{"compound": "Ag3O12SrTi4", "space_group": "Im-3", "method": "r2SCAN", "mean Bader charge (Ag) [e]": 1.03, "mean Bader charge (Sr) [e]": 1.61, "mean Bader charge (Ti) [e]": 2.35, "mean Bader charge (O) [e]": -1.18}